DFT results

When PtZrHfSe6 (P3m1) is calculated with r2SCAN+rVV10, the lowest Γ-point phonon frequency excluding acoustic modes (imaginary reported as negative) is 19.88 cm⁻¹.
When Mo3Ta2Nb (Amm2) is calculated with PET-OMAD-S (machine-learned potential), the incompressibility is 211 GPa.
We ran r2SCAN meta-GGA on Pd13B2 (P-1) and found that its C45 is 3.8 GPa, its C46 is 2.3 GPa and its C56 is -5.2 GPa.
We ran HSE06 hybrid DFT on Li2NpSnSe4 (P2/m) and found that its theoretical Eg is 0.58 eV.
We ran the study of a defect (r2SCAN, against HSE06's band edges) on Sn_V in VTa9O25 (I-4) and found that its E_f(defect) at EF = (EV + EC)/2 for the most favorable chemical potentials is 1.58 eV.
When TiPaRbO5 (C2/c) is calculated with r2SCAN shifted to the HSE06 gap, the photon energy hν at the 1 per micron onset of direct absorption is 5.42 eV, the theoretical absorption threshold measured from the band-gap energy is 0.28 eV, the photon energy hν at the 10 per micron onset of direct absorption is 5.70 eV, the linear absorption coefficient (direct transitions, 589 nm) is 0.00 per μm and the ideal solar cell efficiency for a 0.5 μm thick absorber with direct absorption only is 0.0 %.
We ran HSE06 hybrid DFT on Nb_Ti in TiSi2O6 (C2/c) and found that its (+/0) CTL above the VBM is 4.22 eV, its (+/0) CTL below the CBM is 1.00 eV, its (0/-) CTL above the VBM is 5.08 eV and its (0/-) CTL below the CBM is 0.13 eV.
When HoFeGe2 (P21/m) is calculated with r2SCAN meta-GGA (remark: 4f levels left out), the theoretical Eg is 0.00 eV.